formula; symmetry; functional; result
(NO₂)₇Pd(NO)(PF₆)₈; Pm; HSE06+D3; unit cell volume (80 atoms) 1006 Å³
ZrTiO4; P21; DFT-PBE; "unit cell volume (12 atoms) 131.7 Å³; volume per atom 10.98 Å³"
tin monotelluride; R3̄; r2SCAN+rVV10; "unit cell volume (hexagonal axes) 1604 Å³; number of atoms in the cell 36; volume per atom 44.55 Å³"
Ti2NbCu6; P6/mmm; DFT-r2SCAN; "unit cell volume 118.5 Å³; number of atoms in the cell 9"
Ba3SrN4Cl2; P1; DFT-r2SCAN; "volume of the unit cell 227.0 Å³; number of formula units Z 1"
TaW6; C2/m; EAM (force field); "cell volume 225.3 Å³; number of atoms in the cell 14"
SrMgO₂; P4/nmm; DFT-PBEsol; "cell volume (8 atoms) 108.9 Å³; volume per atom 13.61 Å³"
Cd2Zn6SeSTe6; Cm; DFT-HSE06; "unit cell volume 912.1 Å³; number of formula units Z 2"
Pt₂NiAuAl₆; P3m1; r2SCAN+rVV10; "cell volume 155.5 Å³; number of atoms in the cell 10"
Sr5(AsO4)3(O2); P63/m; DFT-r2SCAN; "conventional cell volume 647.2 Å³; number of formula units Z 2"
KBiZr₂O₆; P4/mmm; DFT-PBEsol; volume of the unit cell (Z = 1) 139.2 Å³
RuWO5; Amm2; DFT-r2SCAN; "cell volume 181.0 Å³; number of formula units Z 2; volume per atom 12.93 Å³"
MgCu₂Sn₂; C2/m; rVV10; volume of the conventional unit cell (10 atoms) 213.3 Å³
Hg₃O₂Cl₂; I2₁3; DFT-r2SCAN; conventional cell volume (28 atoms) 657.7 Å³
Tc₂Fe₃Si; I4₁/amd; DFT-r2SCAN; volume of the conventional unit cell (24 atoms) 301.2 Å³
ordered CGe₀.₅Si₄.₅; P3m1; PET-MAD-S 1.6 (machine-learned potential); "unit cell volume 203.8 Å³; number of atoms in the cell 12"